DFT results

Al1 B1 Nb4 [P4/mcc, tetragonal], neutral N_i center, supercell of 24 atoms
functional: HSE06
average DOS within approximately ±0.4 eV of the Fermi level: 0.382 states/eV per atom